compound & symmetry & theory & result \\
\hline
orthorhombic ScAuGe & Pnma & r2SCAN & sunlight absorbed by an opaque piece 46 %; daylight through a 10 nm film 18 %; width of hyperbolic range 0.00 eV; mean interband ε2 from 800 to 2500 nm 23 \\
Cu2ZnGeTe4 & I-42m & r2SCAN+rVV10 & sunlight absorbed by an opaque piece 66 %; daylight through a 10 nm film 51 %; width of hyperbolic range 0.00 eV; mean interband ε2 from 800 to 2500 nm 7.8 \\
tetragonal AcFePH & P4/nmm & r2SCAN & sunlight absorbed by an opaque piece 61 %; daylight through a 10 nm film 38 %; width of hyperbolic range 0.00 eV; mean interband ε2 from 800 to 2500 nm 12 \\
orthorhombic LaYbSe$_3$ & Cmcm & r2SCAN+rVV10 & sunlight absorbed by an opaque piece 77 %; daylight through a 10 nm film 74 %; width of hyperbolic range 0.00 eV; mean interband ε2 from 800 to 2500 nm 5.5 \\
tetragonal uranium oxytelluride (UOTe) & P4/nmm & r2SCAN & sunlight absorbed by an opaque piece 64 %; daylight through a 10 nm film 40 %; width of hyperbolic range 0.00 eV; mean interband ε2 from 800 to 2500 nm 8.6 \\
Ba2ZnBiAs & Cmc21 & r2SCAN+rVV10 & sunlight absorbed by an opaque piece 62 %; daylight through a 10 nm film 30 %; width of hyperbolic range 0.00 eV; mean interband ε2 from 800 to 2500 nm 3.5 \\
cubic Sc$_3$ZnN & Pm$\bar{3}$m & r2SCAN & sunlight absorbed by an opaque piece 54 %; daylight through a 10 nm film 23 %; mean interband ε2 from 800 to 2500 nm 17 \\
monoclinic Eu$_2$Zn$_2$P$_3$ & C2/m & r2SCAN & sunlight absorbed by an opaque piece 66 %; daylight through a 10 nm film 45 %; width of hyperbolic range 0.00 eV; mean interband ε2 from 800 to 2500 nm 9.0 \\
monoclinic Ba$_4$Ir$_3$O$_{10}$ & P2$_1$/c & r2SCAN & sunlight absorbed by an opaque piece 76 %; daylight through a 10 nm film 89 %; width of hyperbolic range 0.05 eV; mean interband ε2 from 800 to 2500 nm 7.1 \\
cubic NaLuPd$_6$O$_8$ & Pm$\bar{3}$ & r2SCAN & sunlight absorbed by an opaque piece 63 %; daylight through a 10 nm film 47 %; mean interband ε2 from 800 to 2500 nm 9.5 \\
hexagonal ScPtAs & P$\bar{6}$2m & r2SCAN & sunlight absorbed by an opaque piece 50 %; daylight through a 10 nm film 22 %; width of hyperbolic range 0.00 eV; mean interband ε2 from 800 to 2500 nm 23 \\